Simulation summary

| compound | space group | case | functional | result |
|---|---|---|---|---|
| SnZrS4 | C2/m, #12 | V_S^{0} (next to 2 Sn and 1 Zr), cell size N_atoms = 36 | HSE06+D3(BJ) | computed widest gap near the Fermi level 1.658 eV; computed gap between filled and empty levels 0.000 eV |
| Rb4NaZn3F12 | Im-3m | - | r2SCAN | plasma frequency 1.04 eV; rms Fermi velocity 1.32 ×10⁵ m/s; resistivity times mean free path 63.6 ×10⁻¹⁶ Ω m²; spin polarisation of current -100 % |